Q: What does r2SCAN give for rubidium cobalt manganese selenide (RbCoMnSe3) [P2_1/m]?
A: The first-neighbor distance r(Co–Se) is 2.38 Å, the first-neighbor distance r(Mn–Se) is 2.52 Å and the first-neighbor distance r(Rb–Se) is 3.40 Å.

Task: estimate the r2SCAN+rVV10 result for Ca2TeS [R-3m].
Answer: first-neighbor distance r(Ca–S) 2.91 Å and first-neighbor distance r(Ca–Te) 3.11 Å

Task: estimate the r2SCAN+rVV10 result for K2HgPdBr6 [P21/c].
Answer: first-neighbor distance r(Pd–Br) 2.46 Å, first-neighbor distance r(Hg–Br) 2.50 Å and first-neighbor distance r(K–Br) 3.28 Å

Q: What does r2SCAN give for the Ca-Ni-Cu compound CaNiCu [Cm]?
A: The shortest Ni–Ni distance is 2.35 Å, the first-neighbor distance r(Ni–Cu) is 2.38 Å, the shortest Cu–Cu distance is 2.41 Å, the first-neighbor distance r(Ca–Ni) is 2.91 Å and the first-neighbor distance r(Ca–Cu) is 2.93 Å.

Q: What does r2SCAN give for the Sc-Pd-Au compound Sc2Pd2Au [C2/c]?
A: The shortest Pd–Pd distance is 2.67 Å and the first-neighbor distance r(Sc–Au) is 2.77 Å.

Task: estimate the r2SCAN result for terbium nickel silicide (TbNi2Si2) [I4/mmm].
Answer: first-neighbor distance r(Ni–Si) 2.29 Å and first-neighbor distance r(Tb–Si) 3.05 Å

Task: estimate the r2SCAN result for the La-Ru-Ga compound LaRuGa3 [Pm-3m].
Answer: shortest Ga–Ga distance 2.65 Å, first-neighbor distance r(Ru–Ga) 2.72 Å and first-neighbor distance r(La–Ga) 3.08 Å

Task: estimate the r2SCAN result for FeRh4Cu [P4/mmm].
Answer: first-neighbor distance r(Fe–Rh) 2.60 Å and first-neighbor distance r(Rh–Cu) 2.61 Å

Q: What does r2SCAN give for calcium chromium nitride (Ca7CrN6) [Pbcn]?
A: The first-neighbor distance r(Cr–N) is 1.84 Å and the first-neighbor distance r(Ca–N) is 2.33 Å.

Q: What does r2SCAN give for the Sr-Pt-Au compound SrPtAu [Imma]?
A: The shortest Au–Au distance is 2.81 Å, the first-neighbor distance r(Pt–Au) is 2.82 Å and the first-neighbor distance r(Sr–Pt) is 3.27 Å.

Q: What does r2SCAN+rVV10 give for C20H14OS [P2_1/m]?
A: The first-neighbor distance r(C–H) is 1.08 Å, the first-neighbor distance r(C–O) is 1.24 Å, the shortest C–C distance is 1.36 Å and the first-neighbor distance r(C–S) is 1.71 Å.

Q: What does r2SCAN give for the Pd-Au-In compound Pd6AuIn2 [C2/m]?
A: The first-neighbor distance r(Pd–In) is 2.69 Å and the first-neighbor distance r(Pd–Au) is 2.76 Å.